MgGa2SiN4 (space group I-42m, no. 121) / r²SCAN / elastic stiffness C11: 300 GPa / elastic stiffness C12: 134 GPa / elastic stiffness C13: 159 GPa / elastic stiffness C33: 250 GPa / elastic stiffness C44: 170 GPa / elastic stiffness C66: 146 GPa
Fe2RhPd3 (space group Cmmm, no. 65) / r²SCAN / elastic stiffness C11: 255 GPa / elastic stiffness C12: 137 GPa / elastic stiffness C13: 164 GPa / elastic stiffness C22: 252 GPa / elastic stiffness C23: 181 GPa / elastic stiffness C33: 246 GPa
BaN (space group C2/m, no. 12) / r²SCAN+rVV10 / elastic stiffness C46: -1.0 GPa
ScMgAu2 (space group P4/mmm, no. 123) / r²SCAN / elastic stiffness C11: 125 GPa / elastic stiffness C12: 77.8 GPa / elastic stiffness C13: 83.6 GPa / elastic stiffness C33: 127 GPa / elastic stiffness C44: 49.3 GPa / elastic stiffness C66: 58.4 GPa
La3Co2Al3 (space group C2/m, no. 12) / r²SCAN / elastic stiffness C44: 46.4 GPa / elastic stiffness C55: 9.1 GPa / elastic stiffness C66: 56.7 GPa / elastic stiffness C15: 7.8 GPa / elastic stiffness C25: -5.1 GPa / elastic stiffness C35: -9.4 GPa
C4H6N2O6 (space group P-1, no. 2) / r²SCAN+rVV10 / elastic stiffness C11: 48.3 GPa / elastic stiffness C12: 15.8 GPa / elastic stiffness C13: 17.1 GPa / elastic stiffness C22: 39.1 GPa / elastic stiffness C23: 22.2 GPa / elastic stiffness C33: 20.9 GPa
C8H2CdCl2O4 (space group P21/c, no. 14) / r²SCAN+rVV10 / elastic stiffness C44: 13.1 GPa / elastic stiffness C55: 8.7 GPa / elastic stiffness C66: 10.0 GPa / elastic stiffness C15: 11.9 GPa / elastic stiffness C25: -0.3 GPa / elastic stiffness C35: 3.4 GPa
Ca4MgGa2 (space group R-3m, no. 166) / r²SCAN / elastic stiffness C11: 52.1 GPa / elastic stiffness C12: 32.0 GPa / elastic stiffness C13: 12.1 GPa / elastic stiffness C33: 65.5 GPa / elastic stiffness C44: 20.1 GPa / elastic stiffness C14: -7.7 GPa
Y2Pt8As (space group Amm2, no. 38) / r²SCAN / elastic stiffness C44: 35.8 GPa / elastic stiffness C55: 59.5 GPa / elastic stiffness C66: 61.4 GPa
Sr3WO6 (space group C2/m) / r²SCAN / elastic stiffness C44: 64.6 GPa / elastic stiffness C55: 57.3 GPa / elastic stiffness C66: 11.8 GPa / elastic stiffness C15: 5.7 GPa / elastic stiffness C25: -11.0 GPa / elastic stiffness C35: -26.1 GPa
Mg2Pd8Sb (space group C2/m, no. 12) / r²SCAN / elastic stiffness C44: 61.5 GPa / elastic stiffness C55: 24.2 GPa / elastic stiffness C66: 54.2 GPa / elastic stiffness C15: -23.0 GPa / elastic stiffness C25: -6.7 GPa / elastic stiffness C35: 17.7 GPa
ScRh3In2 (space group P-3m1) / r²SCAN / elastic stiffness C11: 268 GPa / elastic stiffness C12: 118 GPa / elastic stiffness C13: 112 GPa / elastic stiffness C33: 279 GPa / elastic stiffness C44: 57.4 GPa / elastic stiffness C14: -20.8 GPa
stannite Cu2ZnGeTe4 / r²SCAN+rVV10 / elastic stiffness C11: 79.5 GPa / elastic stiffness C12: 45.1 GPa / elastic stiffness C13: 46.4 GPa / elastic stiffness C33: 79.0 GPa / elastic stiffness C44: 36.5 GPa / elastic stiffness C66: 34.8 GPa
SnTa3(PO4)6 (space group R3, no. 146) / PBEsol+U / elastic stiffness C15: 2.1 GPa
Sc3CuSi3 (space group C2/m) / r²SCAN / elastic stiffness C46: 4.8 GPa
C30H22Co2N4O10 (space group P-1, no. 2) / r²SCAN+rVV10 / elastic stiffness C11: 29.8 GPa / elastic stiffness C12: 13.4 GPa / elastic stiffness C13: 12.9 GPa / elastic stiffness C22: 36.6 GPa / elastic stiffness C23: 23.8 GPa / elastic stiffness C33: 41.0 GPa